Within DFT (LDA), rock-salt FLi is found to have a unit cell volume (Z = 4) of 59.75 Å³ and a volume per atom of 7.468 Å³. In3N5Y2 (I4/mmm, No. 139) was studied in DFT-PBEsol, where its unit cell volume (Z = 2) equals 266.3 Å³. Within DFT-PBE, YCu2Lu (Fm-3m) is found to have a volume of the conventional unit cell (16 atoms) of 327.2 Å³. Within DFT (LDA), CaLa2O4 (Fd-3m, No. 227) is found to have a unit cell volume (56 atoms) of 992.7 Å³ and a volume per atom of 17.73 Å³. Ge4La3Zn4 (C2/m, No. 12) was studied in DFT-r2SCAN, where its unit-cell volume equals 473.0 Å³, its number of formula units Z equals 2 and its volume per atom equals 21.50 Å³. Sc2MoInC (P4/mmm) was studied in DFT-r2SCAN, where its unit cell volume equals 85.90 Å³ and its number of formula units Z equals 1. Within SCAN+rVV10, Mn4Nb5Rh (P4/mmm, No. 123) is found to have a unit cell volume (10 atoms) of 143.9 Å³. Within DFT-r2SCAN, O3Pb2Sr (P2_13, No. 198) is found to have a volume of the conventional unit cell (24 atoms) of 522.5 Å³. Within r2SCAN+D3(BJ), Tl2Ga2S3Te (P3m1) is found to have a volume of the unit cell of 214.7 Å³ and a number of formula units Z of 1. Within DFT-r2SCAN, Eu2Pd2RhSi3 (Amm2, No. 38) is found to have a unit cell volume of 301.0 Å³, a number of formula units Z of 2 and a volume per atom of 18.81 Å³. Within DFT-PBE, BaMo4P3 (P4/mmm) is found to have a cell volume (8 atoms) of 153.1 Å³ and a volume per atom of 19.14 Å³. Within revTPSS, monoclinic WO3 (P21/c) is found to have a cell volume (32 atoms) of 451.8 Å³.